r2SCAN predicts that Ni$_2$Ga$_2$Ge in P$\bar{3}$m1 has a bulk modulus of 132 GPa.
r2SCAN gives Cu$_2$BeGeSe$_4$ in I$\bar{4}$ a bulk modulus of 72 GPa.
r2SCAN predicts that Zr2FeAu in P4/mmm has a bulk modulus of 128 GPa.
r2SCAN+rVV10 predicts that Ba2SrSbN in P4/mmm has a bulk modulus of 45 GPa.
PBEsol gives Al5PSb4 in I-4 a bulk modulus of 59 GPa.
r2SCAN+U gives CuMn$_2$Ti$_3$(PO$_4$)$_6$ in P1 a bulk modulus of 127 GPa.
r2SCAN gives BeZnP4 in Pbca a bulk modulus of 82 GPa.
r2SCAN predicts that Sr$_3$LaO$_4$ in C2/m has a bulk modulus of 102 GPa.
r2SCAN predicts that Sr$_4$ZrN$_4$ in P$\bar{1}$ has a bulk modulus of 73 GPa.
r2SCAN gives Fe$_7$GaN$_2$ in Fm$\bar{3}$m a bulk modulus of 197 GPa.
PET-OMat-S (machine-learned potential) gives LiYbAg$_2$SbP in P$\bar{3}$m1 (2/2 superlattice) a bulk modulus of 72 GPa.
r2SCAN predicts that Zr$_3$ZnN in Cmcm has a bulk modulus of 141 GPa.
r2SCAN gives TiIrZn in Cmcm a bulk modulus of 186 GPa.
EAM (force field) gives TiMoCu in P4/nmm a bulk modulus of 141 GPa.
r2SCAN+U+rVV10 predicts that BaSr2Y2Cu2PtO10 in Cm has a bulk modulus of 121 GPa.
r2SCAN predicts that La$_4$AgAuN in Cmcm has a bulk modulus of 63 GPa.
r2SCAN+rVV10 predicts that Mg$_7$Sn$_2$Sb$_2$ in Fd$\bar{3}$m has a bulk modulus of 45 GPa.
r2SCAN predicts that CaZrTeO$_6$ in P$\bar{3}$1c has a bulk modulus of 104 GPa.
PBEsol gives HfCo$_2$ZnGe$_2$ in P$\bar{3}$m1 a bulk modulus of 166 GPa.
r2SCAN+rVV10 predicts that Be$_2$ZrTiTe$_2$ in Amm2 has a bulk modulus of 50 GPa.
r2SCAN predicts that Ti$_4$FeIr$_3$ in I4/mmm has a bulk modulus of 218 GPa.
HSE06+D3 gives YCu2 in Imma a bulk modulus of 93 GPa.
r2SCAN gives CrPt$_2$Zn in I4/mmm a bulk modulus of 196 GPa.
PBEsol gives Ca$_4$N$_2$ClI in R$\bar{3}$m a bulk modulus of 60 GPa.
r2SCAN gives TiCoNiZn in F$\bar{4}$3m a bulk modulus of 170 GPa.
r2SCAN predicts that TiMnAl2 in P4/mmm has a bulk modulus of 100 GPa.
r2SCAN+rVV10 gives CuClF$_{10}$ in P2$_1$/c a bulk modulus of 16 GPa.
SevenNet-0 (machine-learned potential) gives CdAgCl$_3$ in P$\bar{3}$1m a bulk modulus of 15 GPa.
r2SCAN predicts that LaPd$_2$As$_2$ in I4/mmm has a bulk modulus of 112 GPa.
r2SCAN predicts that Pd2PtZn4 in Cmmm has a bulk modulus of 141 GPa.
r2SCAN+rVV10 predicts that MnCrTe$_4$ in P2/m has a bulk modulus of 37 GPa.
r2SCAN gives Ta$_2$Nb$_9$ in C2/m a bulk modulus of 180 GPa.